Calculated properties

Formula & Space group & Functional & Result \\
\hline
Au2 In3 Sn1 & P-4m2 & r2SCAN meta-GGA & conventional cell volume 144.7 Å³; number of atoms in the cell 6 \\
Ag1 Sc1 Zn2 & F-43m & PET-OMat-S (machine-learned potential) & volume of the unit cell (Z = 4) 273.8 Å³ \\
O4 Sb1 Ta1 & P-1 & r2SCAN meta-GGA & unit cell volume 328.8 Å³; number of formula units Z 4 \\
Hf1 In4 Ti1 Zr4 & P4/m & DFT (PBEsol) & cell volume (10 atoms) 218.3 Å³; volume per atom 21.83 Å³ \\
La2Pd2Ge & Immm & MACE-MPA-0 (machine-learned potential) & unit cell volume 232.0 Å³; number of atoms in the cell 10 \\
Ga1 Hf1 Ni6 & P4/mmm & DFT (PBEsol) & volume of the unit cell (Z = 1) 93.65 Å³ \\
apatite-type Sr5(AsO4)3F & - & r2SCAN meta-GGA & conventional cell volume (42 atoms) 642.6 Å³ \\
niobium tetratelluride & P4/mcc & DFT (PBE) & unit-cell volume 303.8 Å³; number of formula units Z 2; volume per atom 30.38 Å³ \\